DFT results

## Cl8Cu2NaZr in P-1, #2
r2SCAN+rVV10 results
hole effective mass at 7° from the a axis: 4.1 m_0
effective mass of holes at 16° to the b-axis: 11 m_0
hole effective mass at 15° from the normal to the ab plane: 19 m_0

## Sr2ZrSnO6 in P21/c
r2SCAN+SOC results
SOC-induced valence-band spin splitting: 0.00 meV
coefficient α of the SOC-induced valence-band spin splitting: 0.00 eV Å
SOC-induced conduction-band spin splitting: 0.00 meV
spin-splitting coefficient αCB: 0.00 eV Å

## B2O6SnZn in R-3, #148, evaluated at temperature T = 600 K
DFT-r2SCAN results
lattice thermal conductivity κL in the a direction: 5.4 W/(m K)
κ_lat (b axis): 5.4 W/(m K)
lattice part of the thermal conductivity along c: 4.1 W/(m K)

## NaNbN2 in R-3m
r2SCAN+SOC results
Seebeck coefficient at zero doping and 600 K with 1/τ(E) ∝ DOS(E): 445 μV K⁻¹
Seebeck coefficient at zero doping and 900 K with 1/τ(E) ∝ DOS(E): 198 μV K⁻¹

## FeGa2Ta6 in P-62m, #189
DFT-r2SCAN results
Curie point: 72 K
T_MFA: 145 K
θCW: 145 K

## Cl4CsGd in P-1, #2
r2SCAN+rVV10 results
nearest-neighbour Gd–Cl distance: 2.66 Å
nearest-neighbour Cs–Cl distance: 3.36 Å

## Hg3TeS2F6 in P-3m1
DFT-HSE06 results
computed Eg: 2.48 eV

## ordered Mg0.2Zn0.8Se0.4Te0.6 in I-4m2, #119
DFT-r2SCAN results
mh* (harmonic average over directions): 0.307 m_0

## S4Ta in C2/c, #15
r2SCAN+rVV10 results
hole effective mass mh* at 14° from the (100) normal: 0.29 m_0
hole effective mass mh* at 14° from [001]: 2.2 m_0
hole effective mass along [010]: 5.2 m_0

## O4PtRb3 in I4/mmm, #139
HSE06, on the structure from r2SCAN, of the electrons alone, at long wavelengths results
optical birefringence: 0.588
refractive index n: 1.995

## InWZr2 in P4/mmm, #123
DFT-r2SCAN results
main component Vzz of the EFG tensor at In: -2.89 ×10²¹ V/m²
electric field gradient asymmetry η at the indium nucleus: 0.00
In NQCC (absolute value): 53.9 MHz
maximum indium nuclear quadrupole resonance (NQR) frequency: 8.99 MHz

## Cu3Pd4V in Im-3m, #229
DFT-r2SCAN results
formation enthalpy: -0.17 eV atom⁻¹

## ordered ZnTe0.75Se0.25 in P-43m, #215, Te-on-Se antisite defect (Te_Se), at the allowed chemical potentials that minimize its formation energy
r2SCAN+rVV10 with HSE06 band edges results
remark: Its formation energy is below zero at every Fermi level, so either the crystal takes up this defect in bulk, or a competing phase that would limit it isn't listed
E_form at the VBM (q = 0): -0.12 eV

## AuIn2Na in Cmcm, #63, (010) surface, terminated by Na over 2 In
DFT-r2SCAN results
E_surf: 0.51 J m⁻²

## Sb2SiV4 in I4/mcm, #140
DFT-r2SCAN results
stiffness coefficient c11: 173 GPa
stiffness coefficient c12: 40.3 GPa
stiffness coefficient c13: 36.2 GPa
stiffness coefficient c33: 233 GPa
stiffness coefficient c44: 83.7 GPa
stiffness coefficient c66: 70.1 GPa

## bytízite (Cu3SbSe3), Mg dopant on a Cu site (Mg_Cu), 8d site (0.1, 0.05, 0.23)
r2SCAN with HSE06 band edges results
(-/+) defect level above the top of the valence band: 1.15 eV
(-/+) defect level below the bottom of the conduction band: 0.17 eV